Task: estimate the DFT (r2SCAN) result for a single manganese impurity atom in CsCl-type RhHf (remark: it replaces Hf; with a chemical potential of -0.45 eV for the replaced atom).
Answer: solution energy relative to the elemental solute -0.16 eV